DFT-HSE06 predicts that Cs<sub>2</sub>CaCd<sub>2</sub>Se<sub>4</sub> (C2/m) has a calculated energy gap of 2.52 eV. DFT-HSE06 gives the (1 0 0) face of InAl<sub>2</sub>NP<sub>2</sub> (I-4m2) (3.7 Å thick) a calculated energy gap of 1.66 eV. DFT-r2SCAN predicts that YRhIr<sub>2</sub>B (P4/mmm) has a calculated energy gap of 0.00 eV. DFT-HSE06 gives LaNiIn<sub>3</sub> (I-4m2) a calculated energy gap of 0.00 eV. B3PW91 gives Li2RaGeSe4 (I-42m) (-0.8% biaxial strain in the (001) plane) a calculated energy gap of 2.84 eV. DFT-HSE06 predicts that Mg<sub>2</sub>Bi<sub>2</sub>O<sub>7</sub> (C2/m) (constrained to the Mg<sub>2</sub>V<sub>2</sub>O<sub>7</sub> lattice) has a calculated energy gap of 2.25 eV. DFT-HSE06 gives PbMnPuO6 (P-31c) a calculated energy gap of 1.93 eV. B1WC gives C<sub>4</sub>H<sub>12</sub>F<sub>4</sub>O<sub>2</sub>Se<sub>2</sub>Sn<sub>2</sub> (P-1) (at 4 GPa) a calculated energy gap of 4.58 eV. DFT-HSE06 predicts that BiCuF6 (C2/m) has a calculated energy gap of 2.98 eV. DFT-HSE06 gives Ti<sub>3</sub>Cu<sub>2</sub>AgS<sub>8</sub> (R-3m) a calculated energy gap of 0.00 eV. r²SCAN+rVV10 predicts that AgSe<sub>2</sub>O<sub>5</sub> (C2/c) has a calculated energy gap of 0.45 eV. AM05 gives VNiPtSi<sub>3</sub> (I2<sub>1</sub>2<sub>1</sub>2<sub>1</sub>) a calculated energy gap of 0.00 eV. DFT-HSE06 predicts that Cs<sub>2</sub>Pb<sub>2</sub>(CO<sub>3</sub>)TeF<sub>2</sub> (P-6m2) has a calculated energy gap of 1.90 eV. DFT-PBEsol predicts that RbAuS (Cmcm) has a calculated energy gap of 1.83 eV. evGW@r²SCAN gives Ba<sub>4</sub>SeS<sub>3</sub>I<sub>4</sub> (C2) a calculated energy gap of 3.51 eV. DFT-HSE06 predicts that SrCaO<sub>2</sub> (R-3m) has a calculated energy gap of 4.94 eV. r²SCAN+rVV10 gives Ba<sub>2</sub>S (P4/nmm) a calculated energy gap of 0.00 eV. DD-r²SCANH gives BaP<sub>2</sub>O<sub>4</sub>H<sub>4</sub> (Ccce) (-0.5% uniaxial strain parallel to [001]) a calculated energy gap of 8.36 eV. r²SCAN+rVV10 gives Na<sub>3</sub>PaSn<sub>2</sub>Se<sub>6</sub> (C2/m) a calculated energy gap of 1.04 eV. DFT-HSE06 gives GaS (P-6m2) a calculated energy gap of 2.40 eV. Experimentally, GaS (P63/mmc) has a band gap of 2.5 eV. DFT-r2SCAN predicts that Pd<sub>12</sub>Ga<sub>3</sub>Al (P4/mmm) has a calculated energy gap of 0.00 eV. DFT-HSE06 predicts that the (11-20) face of BaRuPtO<sub>6</sub> (P312) (10.5 Å thick) has a calculated energy gap of 1.23 eV. DFT-HSE06 predicts that PtSe (R-3m) has a calculated energy gap of 0.00 eV. DFT-r2SCAN gives Au<sub>3</sub>Si<sub>4</sub>P<sub>4</sub>H (Cmc2<sub>1</sub>) a calculated energy gap of 1.07 eV. HSE03 gives ScPd2Al3 (P6/mmm) a calculated energy gap of 0.00 eV. DFT-r2SCAN gives Rb3AgPu2O9 (P-3m1) a calculated energy gap of 1.13 eV. rMS-RPBEl predicts that ScHfN<sub>2</sub> (R-3m) has a calculated energy gap of 0.00 eV. DFT-HSE06 predicts that Cs<sub>2</sub>Ba<sub>2</sub>AsSb (P4mm) has a calculated energy gap of 1.62 eV. DFT-HSE06 predicts that Pd2S3 (Pmmn) has a calculated energy gap of 1.07 eV. DFT-HSE06 predicts that Cs<sub>2</sub>YPu<sub>3</sub>O<sub>12</sub> (C2/m) has a calculated energy gap of 2.20 eV. DFT-PBEsol predicts that Sc<sub>2</sub>PdCuAl<sub>4</sub> (Amm2) (constrained to the Y<sub>2</sub>PdCuAl<sub>4</sub> lattice) has a calculated energy gap of 0.00 eV. DFT-HSE06 gives weberite-type La<sub>3</sub>NbO<sub>7</sub> (Pnma) (-2.4% equibiaxial strain in (100)) a calculated energy gap of 4.36 eV. Measurements on unstrained La3NbO7 (phase not stated) find a band gap of 3.9 eV (powder).